First-principles data

Q: What does r2SCAN give for orthorhombic NiP$_2$ in Pnnm, orthorhombic?
A: The elastic constant (C44) is 74.5 GPa, the elastic constant (C55) is 142 GPa and the elastic constant (C66) is 119 GPa.

Task: estimate the r2SCAN result for rhombohedral MnNi$_4$Ga$_3$ in R$\bar{3}$m, rhombohedral.
Answer: elastic constant (C11) 281 GPa, elastic constant (C12) 127 GPa, elastic constant (C13) 101 GPa, elastic constant (C33) 311 GPa, elastic constant (C44) 45.8 GPa and elastic constant (C14) -40.6 GPa

Task: estimate the r²SCAN+rVV10 result for tetragonal LaCu$_2$Sb$_2$O$_4$Se$_2$ in I4/mmm, tetragonal.
Answer: elastic constant (C11) 148 GPa, elastic constant (C12) 65.3 GPa, elastic constant (C13) 35.1 GPa, elastic constant (C33) 91.3 GPa, elastic constant (C44) 26.1 GPa and elastic constant (C66) 64.6 GPa

Q: What does r2SCAN give for monoclinic Y$_2$Ag$_3$SbSe$_6$ in C2/m, monoclinic?
A: The elastic constant (C44) is 21.6 GPa, the elastic constant (C55) is 22.9 GPa, the elastic constant (C66) is 19.3 GPa, the elastic constant (C15) is 8.3 GPa, the elastic constant (C25) is 1.6 GPa and the elastic constant (C35) is 10.0 GPa.

Q: What does r2SCAN give for Bi3MgZn2O8 in P-1?
A: The elastic constant (C44) is 35.5 GPa, the elastic constant (C55) is 36.2 GPa, the elastic constant (C66) is 41.3 GPa, the elastic constant (C14) is -5.9 GPa, the elastic constant (C15) is 8.8 GPa and the elastic constant (C16) is -9.5 GPa.

Task: estimate the r2SCAN result for ScVO2(SeO3)2 in P21/c.
Answer: elastic constant (C46) 3.3 GPa

Task: estimate the r2SCAN result for trigonal Rb$_3$V$_5$O$_{14}$ in P31m, trigonal.
Answer: elastic constant (C11) 132 GPa, elastic constant (C12) 70.3 GPa, elastic constant (C13) 21.6 GPa, elastic constant (C33) 26.0 GPa, elastic constant (C44) 17.4 GPa and elastic constant (C15) -1.0 GPa

Q: What does r2SCAN give for monoclinic Y$_3$CoGa$_3$ in C2/m, monoclinic?
A: The elastic constant (C44) is 50.2 GPa, the elastic constant (C55) is 46.7 GPa, the elastic constant (C66) is 50.8 GPa, the elastic constant (C15) is -6.1 GPa, the elastic constant (C25) is 7.4 GPa and the elastic constant (C35) is -2.2 GPa.